Computed values

compound  symmetry  method  remark  result
Ag2HgGeTeSe3  Cm  r²SCAN + SOC  The undoped crystal's own electrons and holes change the coefficient by 10 μV/K or more up to 10¹⁹ per cm³ at 300 K, up to 10²⁰ at 600 K and up to 10²⁰ at 900 K, and the second set's often at heavier doping and lower temperature too. Those values, of which some even have their sign reversed, hang on the gap, and on giving electrons and holes the same relaxation time. r2SCAN usually makes a gap too narrow. HSE06 gives these bands a gap of 0.35 eV  thermoelectric power of the undoped crystal along its least conducting principal axis at room temperature -109 μV/K; thermoelectric power of the undoped crystal along its least conducting principal axis at 600 K -125 μV/K; thermoelectric power of the undoped crystal along its least conducting principal axis at 900 K -136 μV/K
Cu2MgSiTeSe3  Cm  r²SCAN + SOC  The undoped crystal's own electrons and holes change the coefficient by 10 μV/K or more up to 10¹⁸ per cm³ at 900 K, and the second set's often at heavier doping and lower temperature too. Those values hang on the gap, and on giving electrons and holes the same relaxation time. r2SCAN usually makes a gap too narrow. HSE06 gives these bands a gap of 1.70 eV  Seebeck coefficient S of the undoped material at 600 K -594 μV/K; Seebeck coefficient S of the undoped material at 900 K -389 μV/K
C7H9N2NaO6  P-1  r²SCAN + SOC  The undoped crystal's own electrons and holes change the coefficient by 10 μV/K or more up to 10¹⁸ per cm³ at 900 K, and the second set's often at heavier doping and lower temperature too. Those values hang on the gap, and on giving electrons and holes the same relaxation time. r2SCAN usually makes a gap too narrow. HSE06 gives these bands a gap of 2.17 eV; The holes are so heavy that they may hop rather than move in bands, which the calculation assumes  Seebeck coefficient S of the undoped material in its most conductive direction at 900 K 746 μV/K; intrinsic thermopower along the second most conductive direction at 900 K -211 μV/K
SbSe  Imm2  HSE06 + SOC  -  intrinsic a-axis thermopower at room temperature 88 μV/K; intrinsic a-axis thermopower at 600 K 2 μV/K; intrinsic a-axis thermopower at 900 K -34 μV/K; Seebeck coefficient Sb of the undoped material at room temperature -67 μV/K; Seebeck coefficient Sb of the undoped material at 600 K -5 μV/K; Seebeck coefficient Sb of the undoped material at 900 K 97 μV/K
Ca2MgBi2  Cmc21  HSE06 + SOC  -  intrinsic a-axis thermopower at room temperature -398 μV/K; intrinsic a-axis thermopower at 600 K -270 μV/K; intrinsic a-axis thermopower at 900 K -217 μV/K; Seebeck coefficient Sb of the undoped material at 600 K 158 μV/K; Seebeck coefficient Sb of the undoped material at 900 K 118 μV/K
AgBiZrS4  Imma  r²SCAN + SOC  The undoped crystal's own electrons and holes change the coefficient by 10 μV/K or more up to 10¹⁸ per cm³ at 900 K, and the second set's often at heavier doping and lower temperature too. Those values hang on the gap, and on giving electrons and holes the same relaxation time. r2SCAN usually makes a gap too narrow. HSE06 gives these bands a gap of 1.32 eV  intrinsic a-axis thermopower at 600 K -247 μV/K; intrinsic a-axis thermopower at 900 K -228 μV/K; Seebeck coefficient Sb of the undoped material at 600 K -273 μV/K; Seebeck coefficient Sb of the undoped material at 900 K -182 μV/K; c-axis Seebeck coefficient αc (undoped, T = 600 K) 727 μV/K; c-axis Seebeck coefficient αc (undoped, T = 900 K) 595 μV/K
ordered CdTe0.5S0.5  I-42d  HSE06 + SOC  -  Seebeck coefficient S of the undoped material at 900 K -649 μV/K
CaMgTe2  R-3m  r²SCAN + SOC  -  intrinsic a-axis thermopower at 900 K -237 μV/K; c-axis Seebeck coefficient αc (undoped, T = 900 K) -449 μV/K
TaAs  I41md  r²SCAN + SOC  The undoped crystal's own electrons and holes change the coefficient by 10 μV/K or more up to 10²⁰ per cm³ at 300 K, up to 10²⁰ at 600 K and up to 10²¹ at 900 K, and the second set's often at heavier doping and lower temperature too. Those values, of which some even have their sign reversed, hang on the overlap, and on giving electrons and holes the same relaxation time. r2SCAN can close a real gap. HSE06 gives these bands no gap  Seebeck coefficient S of the undoped material at room temperature 5 μV/K; Seebeck coefficient S of the undoped material at 600 K -17 μV/K; Seebeck coefficient S of the undoped material at 900 K -22 μV/K
Ag2HgGeSeS3  Cm  r²SCAN + SOC  The undoped crystal's own electrons and holes change the coefficient by 10 μV/K or more up to 10¹⁹ per cm³ at 600 K and up to 10²⁰ at 900 K, and the second set's often at heavier doping and lower temperature too. Those values, of which some even have their sign reversed, hang on the gap, and on giving electrons and holes the same relaxation time. r2SCAN usually makes a gap too narrow. HSE06 gives these bands a gap of 1.04 eV  thermoelectric power of the undoped crystal along its least conducting principal axis at room temperature -578 μV/K; thermoelectric power of the undoped crystal along its least conducting principal axis at 600 K -280 μV/K; thermoelectric power of the undoped crystal along its least conducting principal axis at 900 K -189 μV/K
Ca3HfZr2N6  C2/m  HSE06 + SOC  -  Seebeck coefficient S of the undoped material at 900 K -305 μV/K
Ag2MgGeS4  Pmn21  r²SCAN + SOC  -  intrinsic a-axis thermopower at 900 K -366 μV/K; Seebeck coefficient Sb of the undoped material at 900 K -776 μV/K; c-axis Seebeck coefficient αc (undoped, T = 900 K) -764 μV/K
GeP3  R-3m  HSE06 + SOC  -  intrinsic a-axis thermopower at room temperature 3 μV/K; intrinsic a-axis thermopower at 600 K 7 μV/K; intrinsic a-axis thermopower at 900 K 10 μV/K; c-axis Seebeck coefficient αc (undoped, T = 300 K) 1 μV/K; c-axis Seebeck coefficient αc (undoped, T = 600 K) 3 μV/K; c-axis Seebeck coefficient αc (undoped, T = 900 K) 5 μV/K
γ-In2Se3  P61  r²SCAN + SOC  -  intrinsic a-axis thermopower at 900 K -762 μV/K
BaMg2Sn2  P4/nmm  r²SCAN + SOC  The undoped crystal's own electrons and holes change the coefficient by 10 μV/K or more up to 10²¹ per cm³ at 300 K, up to 10²¹ at 600 K and up to 10²¹ at 900 K, and the second set's often at heavier doping and lower temperature too. Those values, of which some even have their sign reversed, hang on the overlap, and on giving electrons and holes the same relaxation time. r2SCAN can close a real gap. HSE06 gives these bands no gap  intrinsic a-axis thermopower at room temperature 3 μV/K; intrinsic a-axis thermopower at 600 K 2 μV/K
Ga5As2PS3  Pmm2  r²SCAN + SOC  -  intrinsic a-axis thermopower at 900 K -269 μV/K; Seebeck coefficient Sb of the undoped material at 900 K -992 μV/K; c-axis Seebeck coefficient αc (undoped, T = 900 K) -817 μV/K
alpha-TiNBr  Pmmn  r²SCAN + SOC  The undoped crystal's own electrons and holes change the coefficient by 10 μV/K or more up to 10¹⁸ per cm³ at 900 K, and the second set's often at heavier doping and lower temperature too. Those values hang on the gap, and on giving electrons and holes the same relaxation time. r2SCAN usually makes a gap too narrow. HSE06 gives these bands a gap of 1.61 eV  intrinsic a-axis thermopower at 600 K 29 μV/K; intrinsic a-axis thermopower at 900 K 33 μV/K; Seebeck coefficient Sb of the undoped material at 600 K 48 μV/K; Seebeck coefficient Sb of the undoped material at 900 K 38 μV/K; c-axis Seebeck coefficient αc (undoped, T = 600 K) 1154 μV/K; c-axis Seebeck coefficient αc (undoped, T = 900 K) 856 μV/K
BiSbTe3  P21/m  HSE06 + SOC  -  Seebeck coefficient S of the undoped material at room temperature -118 μV/K; Seebeck coefficient S of the undoped material at 600 K -59 μV/K; Seebeck coefficient S of the undoped material at 900 K -38 μV/K
CoAuS2  R-3m  r²SCAN + SOC  The undoped crystal's own electrons and holes change the coefficient by 10 μV/K or more up to 10¹⁹ per cm³ at 600 K and up to 10²⁰ at 900 K, and the second set's often at heavier doping and lower temperature too. Those values, of which some even have their sign reversed, hang on the gap, and on giving electrons and holes the same relaxation time. r2SCAN usually makes a gap too narrow. HSE06 gives these bands a gap of 1.19 eV  intrinsic a-axis thermopower at room temperature -408 μV/K; intrinsic a-axis thermopower at 600 K -269 μV/K; intrinsic a-axis thermopower at 900 K -213 μV/K; c-axis Seebeck coefficient αc (undoped, T = 300 K) -200 μV/K; c-axis Seebeck coefficient αc (undoped, T = 600 K) -157 μV/K; c-axis Seebeck coefficient αc (undoped, T = 900 K) -135 μV/K
RbAu(SeO4)2  C2/m  r²SCAN + SOC  The holes are so heavy that they may hop rather than move in bands, which the calculation assumes  Seebeck coefficient S of the undoped material in its most conductive direction at 900 K -628 μV/K; intrinsic thermopower along the second most conductive direction at 900 K -382 μV/K; thermoelectric power of the undoped crystal along its least conducting principal axis at 900 K -499 μV/K
In7Te10  R32  HSE06 hybrid DFT  -  Seebeck coefficient S of the undoped material at 900 K -499 μV/K
BiScO4  P2/c  r²SCAN + SOC  -  Seebeck coefficient S of the undoped material at 900 K -746 μV/K
Ca3GeN3  R-3  r²SCAN + SOC  The undoped crystal's own electrons and holes change the coefficient by 10 μV/K or more up to 10¹⁸ per cm³ at 600 K and up to 10¹⁹ at 900 K, and the second set's often at heavier doping and lower temperature too. Those values, of which some even have their sign reversed, hang on the gap, and on giving electrons and holes the same relaxation time. r2SCAN usually makes a gap too narrow. HSE06 gives these bands a gap of 1.26 eV  Seebeck coefficient S of the undoped material at 600 K -198 μV/K; Seebeck coefficient S of the undoped material at 900 K -164 μV/K
Cu2InAlSe4  I-42m  HSE06 + SOC  -  Seebeck coefficient S of the undoped material at 600 K -654 μV/K; Seebeck coefficient S of the undoped material at 900 K -411 μV/K
LaY2In3Te6  C2/m  r²SCAN + SOC  The undoped crystal's own electrons and holes change the coefficient by 10 μV/K or more up to 10¹⁸ per cm³ at 300 K, up to 10¹⁹ at 600 K and up to 10¹⁹ at 900 K, and the second set's often at heavier doping and lower temperature too. Those values hang on the gap, and on giving electrons and holes the same relaxation time. r2SCAN usually makes a gap too narrow. HSE06 gives these bands a gap of 0.28 eV  Seebeck coefficient S of the undoped material in its most conductive direction at room temperature 4 μV/K; Seebeck coefficient S of the undoped material in its most conductive direction at 600 K -7 μV/K; Seebeck coefficient S of the undoped material in its most conductive direction at 900 K 0 μV/K; intrinsic thermopower along the second most conductive direction at room temperature 293 μV/K; intrinsic thermopower along the second most conductive direction at 600 K 186 μV/K; intrinsic thermopower along the second most conductive direction at 900 K -1 μV/K
Ca2N2F  C2/c  r²SCAN + SOC  The undoped crystal's own electrons and holes change the coefficient by 10 μV/K or more up to 10²¹ per cm³ at 300 K, up to 10²¹ at 600 K and up to 10²¹ at 900 K, and the second set's often at heavier doping and lower temperature too. Those values, of which some even have their sign reversed, hang on the overlap, and on giving electrons and holes the same relaxation time. r2SCAN can close a real gap. HSE06 gives these bands no gap  Seebeck coefficient S of the undoped material at room temperature -1 μV/K; Seebeck coefficient S of the undoped material at 600 K -2 μV/K; Seebeck coefficient S of the undoped material at 900 K -3 μV/K
rocksalt LaSb  -  r²SCAN + SOC  The undoped crystal's own electrons and holes change the coefficient by 10 μV/K or more up to 10²⁰ per cm³ at 300 K, up to 10²⁰ at 600 K and up to 10²⁰ at 900 K, and the second set's often at heavier doping and lower temperature too. Those values, of which some even have their sign reversed, hang on the overlap, and on giving electrons and holes the same relaxation time. r2SCAN can close a real gap. HSE06 gives these bands no gap  Seebeck coefficient S of the undoped material at room temperature -15 μV/K; Seebeck coefficient S of the undoped material at 600 K -24 μV/K; Seebeck coefficient S of the undoped material at 900 K -25 μV/K
NaBeSb  P63/mmc  r²SCAN + SOC  The undoped crystal's own electrons and holes change the coefficient by 10 μV/K or more up to 10¹⁸ per cm³ at 900 K, and the second set's often at heavier doping and lower temperature too. Those values hang on the gap, and on giving electrons and holes the same relaxation time. r2SCAN usually makes a gap too narrow. HSE06 gives these bands a gap of 1.27 eV  intrinsic a-axis thermopower at 600 K 366 μV/K; intrinsic a-axis thermopower at 900 K 220 μV/K; c-axis Seebeck coefficient αc (undoped, T = 900 K) -737 μV/K
Ca4GeP4  P42/nmc  r²SCAN + SOC  The undoped crystal's own electrons and holes change the coefficient by 10 μV/K or more up to 10¹⁹ per cm³ at 600 K and up to 10²⁰ at 900 K, and the second set's often at heavier doping and lower temperature too. Those values, of which some even have their sign reversed, hang on the gap, and on giving electrons and holes the same relaxation time. r2SCAN usually makes a gap too narrow. HSE06 gives these bands a gap of 0.79 eV  Seebeck coefficient S of the undoped material at room temperature -223 μV/K; Seebeck coefficient S of the undoped material at 600 K -121 μV/K; Seebeck coefficient S of the undoped material at 900 K -102 μV/K
CaCuScSe3  P21/m  r²SCAN + SOC  The undoped crystal's own electrons and holes change the coefficient by 10 μV/K or more up to 10¹⁸ per cm³ at 600 K and up to 10¹⁹ at 900 K, and the second set's often at heavier doping and lower temperature too. Those values, of which some even have their sign reversed, hang on the gap, and on giving electrons and holes the same relaxation time. r2SCAN usually makes a gap too narrow. HSE06 gives these bands a gap of 1.21 eV  Seebeck coefficient S of the undoped material in its most conductive direction at room temperature 55 μV/K; Seebeck coefficient S of the undoped material in its most conductive direction at 600 K 27 μV/K; Seebeck coefficient S of the undoped material in its most conductive direction at 900 K 10 μV/K; intrinsic thermopower along the second most conductive direction at room temperature -857 μV/K; intrinsic thermopower along the second most conductive direction at 600 K -539 μV/K; intrinsic thermopower along the second most conductive direction at 900 K -406 μV/K
YScN2  P4/mmm  r²SCAN + SOC  The undoped crystal's own electrons and holes change the coefficient by 10 μV/K or more up to 10¹⁹ per cm³ at 600 K and up to 10¹⁹ at 900 K, and the second set's often at heavier doping and lower temperature too. Those values, of which some even have their sign reversed, hang on the gap, and on giving electrons and holes the same relaxation time. r2SCAN usually makes a gap too narrow. HSE06 gives these bands a gap of 0.97 eV  Seebeck coefficient S of the undoped material at room temperature -304 μV/K; Seebeck coefficient S of the undoped material at 600 K -166 μV/K; Seebeck coefficient S of the undoped material at 900 K -115 μV/K
ordered Mg0.2Cd0.8O  I-4  HSE06 + SOC  -  Seebeck coefficient S of the undoped material at 900 K -735 μV/K